{"compound": "monoclinic Ba8SrPt4", "space_group": "C2/m", "method": "r²SCAN", "energy above hull [meV/atom]": 27, "cohesive energy [eV/atom]": 3.79, "states at Fermi level [per eV per atom]": 0.52, "unenhanced Sommerfeld coefficient [mJ/(mol K²)]": 16.0, "density [g/cm³]": 5.47, "formation energy with spin-orbit coupling [eV/atom]": -0.606}
{"compound": "trigonal RhIr2", "space_group": "P-3m1", "method": "r²SCAN", "energy above hull [meV/atom]": 10, "cohesive energy [eV/atom]": 6.58, "states at Fermi level [per eV per atom]": 0.92, "unenhanced Sommerfeld coefficient [mJ/(mol K²)]": 6.51, "density [g/cm³]": 19.21, "formation energy with spin-orbit coupling [eV/atom]": -0.024}
{"compound": "melt-quenched amorphous Al20Ir28Ni36P16", "method": "r²SCAN", "remark": "a learned potential made the glass", "vibrational entropy at 300 K [k_B per atom]": 3.64, "zero-point energy [meV/atom]": 39.2}
{"compound": "amorphous Ni78B22", "method": "r²SCAN", "remark": "a learned potential made the glass", "vibrational entropy at 300 K [k_B per atom]": 2.99, "zero-point energy [meV/atom]": 49.6}
{"compound": "CaAg4In8", "space_group": "I4/mmm", "method": "r²SCAN", "energy above hull [meV/atom]": 45, "cohesive energy [eV/atom]": 2.66, "states at Fermi level [per eV per atom]": 0.30, "unenhanced Sommerfeld coefficient [mJ/(mol K²)]": 9.2, "density [g/cm³]": 7.83}
{"compound": "Y3NiPt8", "space_group": "Cm", "method": "r²SCAN", "energy above hull [meV/atom]": 86, "cohesive energy [eV/atom]": 6.13, "states at Fermi level [per eV per atom]": 0.59, "unenhanced Sommerfeld coefficient [mJ/(mol K²)]": 16.6, "density [g/cm³]": 14.41, "formation energy with spin-orbit coupling [eV/atom]": -0.903}
{"compound": "Pd-doped Au3In2 (Pd on 5/12 Au sites)", "method": "r²SCAN", "volume change on forming from the elements [%]": -1.56, "heat of formation [eV/atom]": -0.359, "energy above competing phases [eV/atom]": 0.012}
{"compound": "orthorhombic TiRuIrPt", "space_group": "Pmmm", "method": "PBEsol+DMFT", "electronic heat capacity coefficient γ [mJ/(mol K²)]": 9.324}
{"compound": "CeNi2Sn2", "space_group": "P4/nmm", "method": "r²SCAN", "energy above hull [meV/atom]": 0.0, "cohesive energy [eV/atom]": 4.50, "states at Fermi level [per eV per atom]": 0.65, "unenhanced Sommerfeld coefficient [mJ/(mol K²)]": 7.60, "density [g/cm³]": 8.27, "formation energy with spin-orbit coupling [eV/atom]": -0.535, "measured": "Sommerfeld coefficient 250 mJ/(mol K²) (CaBe2Ge2 type, heat capacity)"}
{"compound": "hexagonal CaCu2Ga3", "space_group": "P6/mmm", "method": "PET-OMAD-S (machine-learned potential)", "lowest optical phonon at the zone centre (negative if imaginary) [cm⁻¹]": 55.14, "mean linear thermal expansion coefficient at 300 K [10⁻⁶/K]": 21.38, "thermal expansion coefficient across the c axis at 300 K [10⁻⁶/K]": 18.78, "thermal expansion coefficient along the c axis at 300 K [10⁻⁶/K]": 26.57, "mean Grüneisen parameter at 300 K": 1.952, "heat capacity at constant pressure at 300 K [J/(mol K)]": 148.98}
{"compound": "hexagonal TiW3CN3", "space_group": "P-6m2", "method": "PBEsol+DMFT", "electronic heat capacity coefficient γ [mJ/(mol K²)]": 6.440}
{"compound": "orthorhombic CaSn2Se4", "space_group": "Cmcm", "method": "r²SCAN+rVV10", "energy above hull [meV/atom]": 84, "cohesive energy [eV/atom]": 3.76, "states at Fermi level [per eV per atom]": 0.25, "unenhanced Sommerfeld coefficient [mJ/(mol K²)]": 4.20, "density [g/cm³]": 5.43, "formation energy with spin-orbit coupling [eV/atom]": -0.905}
{"compound": "RhPdSn", "space_group": "Pnma", "method": "r²SCAN", "energy above hull [meV/atom]": 0.0, "cohesive energy [eV/atom]": 4.73, "states at Fermi level [per eV per atom]": 0.58, "unenhanced Sommerfeld coefficient [mJ/(mol K²)]": 4.08, "density [g/cm³]": 11.19, "formation energy with spin-orbit coupling [eV/atom]": -0.458}
{"compound": "Au2CuAl", "space_group": "C2/m", "method": "r²SCAN", "energy above hull [meV/atom]": 9, "cohesive energy [eV/atom]": 3.84, "states at Fermi level [per eV per atom]": 0.25, "unenhanced Sommerfeld coefficient [mJ/(mol K²)]": 2.36, "density [g/cm³]": 13.3, "formation energy with spin-orbit coupling [eV/atom]": -0.270}
{"compound": "tetragonal MnCo2Al3", "space_group": "P4/mmm", "method": "r²SCAN", "vibrational entropy (50 K) [J/(mol K)]": 3.6, "vibrational entropy (100 K) [J/(mol K)]": 24.0, "vibrational entropy (200 K) [J/(mol K)]": 81.6, "vibrational entropy (298 K) [J/(mol K)]": 129.6, "vibrational entropy (600 K) [J/(mol K)]": 226.2, "vibrational entropy (1000 K) [J/(mol K)]": 301.2}
{"compound": "hexagonal MoAs", "space_group": "P-6m2", "system": "-3% uniaxial strain along [0001]", "method": "PBEsol+DMFT", "electronic heat capacity coefficient γ [mJ/(mol K²)]": 2.730}